Calculated properties

## Si₃Ge₅ [P4̄3m]
r2SCAN meta-GGA results
unit cell volume: 174.0 Å³
number of formula units Z: 1